- Al1 Ni6 Si1 [P4/mmm, No. 123]: DFT (r2SCAN) volume per atom 11 Å³ per atom
- Al2 Sc8 Sn1 [C2/m, No. 12]: DFT (r2SCAN) magnetic moment per atom 0.0 μB/atom
- Mg3 Mo1 N4 [Pmn2₁, No. 31], point defect V_Mo: hybrid DFT (HSE06) (remark: further charges may be stable) (4+/2+) defect level above the top of the valence band 0.09 eV, (4+/2+) defect level below the bottom of the conduction band 4.17 eV, (2+/+) defect level above the top of the valence band 2.07 eV, (2+/+) defect level below the bottom of the conduction band 2.18 eV, (+/0) defect level above the top of the valence band 2.65 eV, (+/0) defect level below the bottom of the conduction band 1.61 eV
- Ba3SbBO3 [P63/mmc]: Boltzmann equation in r2SCAN+rVV10 off-diagonal share of the lattice thermal conductivity at room temperature from r2SCAN Boltzmann transport 6.09 %, r2SCAN Boltzmann-transport lattice thermal conductivity anisotropy (highest/lowest direction) at room temperature 1.15, lattice thermal conductivity along the least conductive direction at room temperature (dispersion-corrected r2SCAN) 1.89 W/(m K), ⟨Γ/ω⟩ (phonon BTE, r2SCAN, 300 K) 2.95 %, κ_l,avg (300 K, phonon BTE, r2SCAN) 2.07 W/(m K)
- As4 Mg4 Sn1 [Pnma, No. 62], compare: mixture: BEEF-vdW energy of formation ΔE_f at the BEEF-vdW level -0.439 eV per atom, BEEF-vdW ensemble standard deviation of the formation energy 0.151 eV per atom, spread of ΔE = E − E(competing-phase mixture) 18 meV atom⁻¹, fraction of ensemble samples in which its formation from the competing phases is energetically favourable 0.00 %
- Cu6 Si1 Zn5 [Cmmm, No. 65]: DFT (r2SCAN) imaginary part of the dielectric constant due to interband transitions at 3 eV 14, imaginary part of the dielectric constant due to interband transitions at 5 eV 6.0
- Ba2 Co1 N2 [I4/mmm, No. 139]: DFT (r2SCAN) shortest Co–N distance 1.77 Å, shortest Ba–N distance 2.79 Å
- Cu5 Pd6 Ti1 [Cmmm, No. 65]: DFT (r2SCAN) shortest Pd–Cu distance 2.60 Å, shortest Ti–Pd distance 2.61 Å
- Cu1 In1 Si1 Te4 [I4̄, No. 82]: r2SCAN+rVV10 and r2SCAN α_h 0.319, E_b (hole polaron) 6.4 meV, m* (hole polaron) 0.50 m0, mean longitudinal optical phonon energy 20 meV
- Ac2NHTe [I-4m2]: DFT (r2SCAN) CBM effective mass 0.59 m0
- (100) Cr1 F1 O4 Y1 surface [C2/m, No. 12], outermost layer O, subsurface F and Cr: DFT (r2SCAN) E_surf 0.6 J/m²
- 3R-Ta2CS2 [R-3m], +2% biaxial strain in the (0001) plane: HISS N(E) within ~0.2 eV of E_F 0.226 states/eV per atom